Simulation summary

- GeSiCSn (space group P3m1): PET-OMat-S (machine-learned potential) volume of the unit cell (Z = 1) 75.94 Å³
- Ge2Si3C3Sn2 (space group R3m): DFT-LDA conventional cell volume (hexagonal axes, 30 atoms) 483.7 Å³, volume per atom 16.12 Å³
- MgGeN2 (space group R-3m): DFT-LDA unit-cell volume (hexagonal axes, 12 atoms) 110.9 Å³, volume per atom 9.242 Å³
- elpasolite InKCs2F6: PET-MAD-S 1.6 (machine-learned potential) volume of the conventional unit cell 793.7 Å³, number of formula units Z 4
- BiPt2BaSb (space group P21/m): PET-OMat-S (machine-learned potential) unit cell volume (Z = 2) 258.7 Å³
- Sc2TaS5 (space group C2/m): r²SCAN+rVV10 unit cell volume 331.0 Å³, number of atoms in the cell 16
- Li3Na3Cl4Br2 (space group C2/m): PET-MAD-S 1.6 (machine-learned potential) unit cell volume (24 atoms) 499.8 Å³, volume per atom 20.83 Å³
- Zn7Mn2Mg2LiK3P8Te (space group Cm): r2SCAN meta-GGA unit cell volume (48 atoms) 1027 Å³
- BiPbS2F (space group P4/nmm): r²SCAN+rVV10 volume of the unit cell (10 atoms) 224.7 Å³, volume per atom 22.47 Å³
- Cr4W3V (space group P4/mmm): r2SCAN meta-GGA conventional cell volume (Z = 1) 106.5 Å³, volume per atom 13.31 Å³
- C18H28CoN6O12 (space group P-1): r²SCAN+rVV10 volume of the unit cell 574.6 Å³, number of atoms in the cell 65
- ZnNdCsSe3 (space group Cmcm): DFT (PBE) conventional cell volume 790.6 Å³, number of atoms in the cell 24
- Bi2Sn5Y3 (space group Cmmm): r²SCAN+rVV10 volume of the conventional unit cell 537.2 Å³, number of atoms in the cell 20
- InCu2 (space group Pnma): DFT (PBEsol) conventional cell volume 173.2 Å³, number of atoms in the cell 12
- AlAg2BSe4 (space group I-4): r2SCAN meta-GGA unit cell volume 349.5 Å³, number of formula units Z 2, volume per atom 21.84 Å³
- Bi2CeCs3Se6 (space group C2/m): r²SCAN+rVV10 unit-cell volume (Z = 2) 816.7 Å³, volume per atom 34.03 Å³
- Al20Gd11SbO48 (space group F222): r2SCAN meta-GGA conventional cell volume 3552 Å³, number of atoms in the cell 320
- RuCaK2H6 (space group Fm-3m): r²SCAN+rVV10 unit-cell volume 505.6 Å³, number of formula units Z 4, volume per atom 12.64 Å³
- Zr9C4O2 (space group P-3c1): r2SCAN meta-GGA cell volume V (30 atoms) 452.4 Å³
- Ni3Pt2Co (space group Cm): EAM (force field) volume of the conventional unit cell (12 atoms) 143.1 Å³
- ZrAu2Ga (space group Fm-3m): r2SCAN meta-GGA unit cell volume (16 atoms) 290.1 Å³
- Cu4AgCo3 (space group Cm): PET-OMat-S (machine-learned potential) cell volume V (16 atoms) 197.0 Å³
- CdHg3 (space group P63/mmc): DFT (PBE) (remark: doubtful) conventional cell volume 213.7 Å³, number of formula units Z 2, volume per atom 26.71 Å³
- ZnMgO2 (space group P-4m2): PET-MAD-S 1.6 (machine-learned potential) unit cell volume 47.27 Å³, number of atoms in the cell 4, volume per atom 11.82 Å³
- YBO2S (space group Cmc21): SevenNet-l3i5 (machine-learned potential) unit cell volume (Z = 4) 377.6 Å³
- B2 InPd: r²SCAN+rVV10 volume of the unit cell 34.38 Å³, number of atoms in the cell 2, volume per atom 17.19 Å³
- L12 Ni3Fe (space group Pm-3m): CHGNet 0.3.0 (machine-learned potential) unit-cell volume (Z = 1) 43.70 Å³, volume per atom 10.92 Å³
- AuAg7Ca2P4 (space group Pm): r2SCAN meta-GGA unit cell volume (14 atoms) 261.6 Å³, volume per atom 18.69 Å³
- Mn3Cu3Te2O16 (space group Cm): r²SCAN+U volume of the conventional unit cell (48 atoms) 533.3 Å³, volume per atom 11.11 Å³
- CsH2PO4 (space group P21/m): B3LYP unit cell volume (16 atoms) 249.0 Å³, volume per atom 15.56 Å³
- Cr3Ni3Pd (space group Cmcm): r2SCAN meta-GGA cell volume V 344.4 Å³, number of formula units Z 4
- Ag2Ge2O3 (space group R-3m): PET-OMAD-S (machine-learned potential) cell volume (hexagonal axes, 21 atoms) 297.7 Å³, volume per atom 14.18 Å³